Calculated properties

1. monoclinic ordered Cd$_{0.25}$Hg$_{0.75}$S$_{0.25}$Se$_{0.75}$ [Pm, no. 6]: WC (remark: doubtful: it includes the strain energy of another functional's geometry) excess enthalpy over a mechanical mixture of Pm Cd$_4$SSe$_3$ and Pm Hg$_4$SSe$_3$ 1.738 meV per atom